Q: What does PBEsol+DMFT give for tetragonal Ag₃Mg₄Ru in P4/mmm?
A: The Sommerfeld constant is 12.336 mJ/(mol K²).

Task: estimate the r2SCAN+DMFT at 600 K with a fixed double counting result for Y3Ni2Si2 in Pbcm (double counting: fixed, bands: r2scan, kelvin: 600).
Answer: percentage of magnetic-ion-derived states at the poorer edge of the DMFT gap E_g, reported as 0 if E_g is zero or set by a wide band 0.00 % and electronic heat capacity coefficient by DMFT 14.49 mJ/(mol K²)

Task: estimate the r2SCAN meta-GGA result for cubic Cr₄LiNiSe₈ in F4̄3m.
Answer: ΔE_hull 23 meV/atom, cohesive energy 3.69 eV atom⁻¹, N(E_F) 0.25 per eV per atom, γ_bare 8.1 mJ/(mol K²) and calculated density 5.29 g/cm3

Task: estimate the r2SCAN meta-GGA result for PdSiF6 in R-3.
Answer: isochoric molar heat capacity at 50 K 25.6 J/(mol K), isochoric molar heat capacity at 100 K 64.0 J/(mol K), isochoric molar heat capacity at 200 K 120.0 J/(mol K), isochoric molar heat capacity at 298 K 151.2 J/(mol K), isochoric molar heat capacity at 600 K 184.0 J/(mol K) and isochoric molar heat capacity at 1000 K 193.6 J/(mol K)

Task: estimate the r2SCAN meta-GGA result for CaCu5-type Fe₅Th.
Answer: ΔE_hull 17 meV/atom, cohesive energy 4.86 eV atom⁻¹, N(E_F) 0.70 per eV per atom, γ_bare 9.96 mJ/(mol K²), calculated density 9.27 g/cm3 and DFT+SOC formation energy -0.001 eV atom⁻¹

Task: estimate the PBEsol+DMFT result for tetragonal CoLaNiSn₂ in P4/nmm.
Answer: Sommerfeld constant 19.165 mJ/(mol K²)

Task: estimate the r2SCAN+rVV10 result for AgSn4Se6 in Cm.
Answer: ΔE_hull 106 meV/atom, cohesive energy 3.34 eV atom⁻¹, N(E_F) 0.20 per eV per atom, γ_bare 5.1 mJ/(mol K²), calculated density 6.19 g/cm3 and DFT+SOC formation energy -0.312 eV atom⁻¹

Task: estimate the PBEsol+DMFT result for tetragonal HfMn₂P₂ in I4/mmm.
Answer: Sommerfeld constant 10.140 mJ/(mol K²)

Task: estimate the r2SCAN meta-GGA result for hexagonal GaNi₂Y in P6₃/mmc.
Answer: ΔE_hull 11 meV/atom, cohesive energy 4.62 eV atom⁻¹, N(E_F) 0.53 per eV per atom, γ_bare 5.00 mJ/(mol K²) and calculated density 7.02 g/cm3

Task: estimate the PBEsol+DMFT result for trigonal MoO₆RbTe in P312.
Answer: Sommerfeld constant 8.046 mJ/(mol K²)

Task: estimate the r2SCAN meta-GGA result for Sr2NiRuZn6 in R-3m.
Answer: ΔE_hull 4 meV/atom, cohesive energy 2.56 eV atom⁻¹, N(E_F) 0.39 per eV per atom, γ_bare 9.1 mJ/(mol K²) and calculated density 5.98 g/cm3

Task: estimate the PBEsol+DMFT result for TiVS2 in P-31m.
Answer: Sommerfeld constant 10.032 mJ/(mol K²)